When the gold antimonide Au3Sb2 (space group P-3m1, trigonal) is calculated with r²SCAN, the DOS at E_F with SOC is 0.48 per eV per atom.
We ran r²SCAN on the Ca-Rh-Ir compound Ca4RhIr (space group C2/c, monoclinic) and found that its DOS at E_F with SOC is 0.40 per eV per atom and its cohesive energy including spin-orbit coupling is 3.65 eV atom⁻¹.
When the strontium bismuth antimonide SrBi2Sb (space group P4/mmm, tetragonal) is calculated with r²SCAN+rVV10, the DOS at E_F with SOC is 0.48 per eV per atom.
When the tantalum aluminum germanide Ta5AlGe2 (space group I4/mcm, tetragonal) is calculated with r²SCAN, the DOS at E_F with SOC is 0.11 per eV per atom.
When CaPtSi2 (space group Cmcm) is calculated with r²SCAN, the DOS at E_F with SOC is 0.30 per eV per atom and the cohesive energy including spin-orbit coupling is 4.97 eV atom⁻¹.
We ran r²SCAN on CH3NH3PoI3 (space group Pm) and found that its DOS at E_F with SOC is 0.10 per eV per atom.
We ran r²SCAN on the lithium thallium ruthenium oxide LiTlRu2O8 (space group R-3, rhombohedral) and found that its DOS at E_F with SOC is 0.41 per eV per atom.
We ran r²SCAN on the Fe-Ta-Sn compound Fe2TaSn (space group Fm-3m, cubic) and found that its DOS at E_F with SOC is 0.31 per eV per atom.
When the Sr-Pt-Ag compound Sr3Pt8Ag (space group R3m, rhombohedral) is calculated with r²SCAN, the DOS at E_F with SOC is 0.58 per eV per atom.
When NiAs-type PtBi (space group P63/mmc) is calculated with r²SCAN, the DOS at E_F with SOC is 0.47 per eV per atom.
We ran r²SCAN on SrPt3In3 (space group P63/m) and found that its DOS at E_F with SOC is 0.25 per eV per atom.
We ran r²SCAN on the Y-Au-Ga compound Y3Au7Ga4 (space group C2/m, monoclinic) and found that its DOS at E_F with SOC is 0.42 per eV per atom.
We ran r²SCAN on the Ta-Fe-In compound Ta6FeIn (space group Pm-3, cubic) and found that its DOS at E_F with SOC is 0.89 per eV per atom.
When the Sc-Zr-Au compound ScZrAu2 (space group Pm, monoclinic) is calculated with r²SCAN, the DOS at E_F with SOC is 0.62 per eV per atom.
We ran r²SCAN on TiPd6Au5 (space group Cmmm) and found that its DOS at E_F with SOC is 0.40 per eV per atom.
When the La-Ru-Ir-Al compound LaRuIr2Al4 (space group R-3m, rhombohedral) is calculated with r²SCAN, the DOS at E_F with SOC is 0.42 per eV per atom and the cohesive energy including spin-orbit coupling is 5.48 eV atom⁻¹.
When the Pt-Zn-Ga compound Pt6Zn8Ga (space group R-3, rhombohedral) is calculated with r²SCAN, the DOS at E_F with SOC is 0.35 per eV per atom.
We ran r²SCAN+rVV10 on the cesium protactinium neptunium selenide Cs2PaNpSe4 (space group P2/m, monoclinic) and found that its DOS at E_F with SOC is 0.45 per eV per atom.
We ran r²SCAN on the La-Ir compound La2Ir (space group Pnma, orthorhombic) and found that its DOS at E_F with SOC is 0.77 per eV per atom and its cohesive energy including spin-orbit coupling is 5.36 eV atom⁻¹.
We ran r²SCAN on the Hf-Cr-Ir compound Hf2CrIr (space group P4/mmm, tetragonal) and found that its DOS at E_F with SOC is 0.59 per eV per atom and its cohesive energy including spin-orbit coupling is 5.98 eV atom⁻¹.
When Th2CP (space group R-3m, rhombohedral) is calculated with r²SCAN, the DOS at E_F with SOC is 0.41 per eV per atom.
When the Sc-Pd-Ga-Sn compound Sc2Pd4GaSn (space group R-3m, rhombohedral) is calculated with r²SCAN, the DOS at E_F with SOC is 0.46 per eV per atom.
We ran r²SCAN on the zirconium tantalum vanadium germanide ZrTaV2Ge2 (space group P4mm, tetragonal) and found that its DOS at E_F with SOC is 0.39 per eV per atom.
When the yttrium hafnium phosphide YHfP2 (space group R-3m, rhombohedral) is calculated with r²SCAN, the DOS at E_F with SOC is 0.35 per eV per atom and the cohesive energy including spin-orbit coupling is 5.86 eV atom⁻¹.
When the barium magnesium platinum oxide Ba2MgPtO6 (space group Fm-3m, cubic) is calculated with r²SCAN, the DOS at E_F with SOC is 0.33 per eV per atom.
When the Ca-Ni-Sn compound CaNi2Sn3 (space group C2/m, monoclinic) is calculated with r²SCAN, the DOS at E_F with SOC is 0.41 per eV per atom.
When Ti4InC2Bi (space group P-6m2) is calculated with r²SCAN, the DOS at E_F with SOC is 0.39 per eV per atom.
We ran r²SCAN on Hf3Co2 (space group C2/m) and found that its DOS at E_F with SOC is 0.70 per eV per atom and its cohesive energy including spin-orbit coupling is 5.71 eV atom⁻¹.
When CaAu6Zn (space group P4/mmm) is calculated with r²SCAN, the DOS at E_F with SOC is 0.34 per eV per atom.
We ran r²SCAN on the strontium tin silicide Sr5SnSi2 (space group I4/mcm, tetragonal) and found that its DOS at E_F with SOC is 0.15 per eV per atom.
We ran r²SCAN on the Ba-Pt-Cu-Zn compound Ba2Pt4CuZn3 (space group P-4m2, tetragonal) and found that its DOS at E_F with SOC is 0.27 per eV per atom.
We ran r²SCAN on the tantalum iridium boride Ta7Ir6B8 (space group P6/m, hexagonal) and found that its DOS at E_F with SOC is 0.34 per eV per atom and its cohesive energy including spin-orbit coupling is 7.39 eV atom⁻¹.